First-principles data

B1 lead telluride, antisite tellurium on the lead sublattice, optimal growth conditions for forming the defect | r2SCAN+rVV10 with HSE06 band edges (remark: further charges may be stable) | charge-state +2 formation energy (EF at the VB maximum): 0.00 eV | charge-state +1 formation energy (EF at the VB maximum): 0.48 eV | charge-state 0 formation energy (EF at the VB maximum): 1.08 eV | charge-state -1 formation energy (EF at the VB maximum): 1.67 eV | charge-state -2 formation energy (EF at the VB maximum): 2.20 eV
YSc2N3 (P-3m1), O on N's site, site 2d at 1/3 2/3 0.82, in the growth that favours it most | r2SCAN with HSE06 band edges (remark: further charges may be stable; Its formation energy is below zero at every Fermi level, so either the crystal takes up this defect in bulk, or a competing phase that would limit it isn't listed) | charge-state +1 formation energy (EF at the VB maximum): -1.52 eV
KH (Fm-3m), Na on K's site, in equilibrium with the phases into which the crystal would decompose | r2SCAN with HSE06 band edges (remark: further charges may be stable) | charge-state +2 formation energy (EF at the VB maximum): -2.79 eV | charge-state 0 formation energy (EF at the VB maximum): 0.25 eV
chalcopyrite AgGaSe2 (I-42d), Mg on Ga's site, in the growth that favours it most | r2SCAN+rVV10 with HSE06 band edges | charge-state 0 formation energy (EF at the VB maximum): 1.01 eV | charge-state -1 formation energy (EF at the VB maximum): 1.06 eV
Bi2DyO4I (P4/mmm), antisite oxygen on the iodine sublattice, optimal growth conditions for forming the defect | r2SCAN with HSE06 band edges | charge-state +1 formation energy (EF at the VB maximum): 0.27 eV | charge-state -1 formation energy (EF at the VB maximum): 1.90 eV
PdGeSeS2 (C2/m), Se on S's site, site 4i at 0.13 0 0.96, in the growth that favours it most | r2SCAN+rVV10 with HSE06 band edges | charge-state 0 formation energy (EF at the VB maximum): -0.07 eV
AgDy3GeS7 (P63), sulfur vacancy, 6c position, (x, y, z) = (0.1, 0.58, 0.65), growth chemical potentials minimizing the defect's E_form | r2SCAN with HSE06 band edges (remark: further charges may be stable) | charge-state +2 formation energy (EF at the VB maximum): -0.65 eV | charge-state +1 formation energy (EF at the VB maximum): 0.64 eV | charge-state 0 formation energy (EF at the VB maximum): 1.18 eV
h-boron nitride, ruthenium atom occupying a boron lattice site, optimal growth conditions for forming the defect | r2SCAN+rVV10 with HSE06 band edges | charge-state +1 formation energy (EF at the VB maximum): 3.99 eV | charge-state 0 formation energy (EF at the VB maximum): 5.96 eV | charge-state -1 formation energy (EF at the VB maximum): 9.15 eV | charge-state -2 formation energy (EF at the VB maximum): 14.41 eV | charge-state -3 formation energy (EF at the VB maximum): 19.85 eV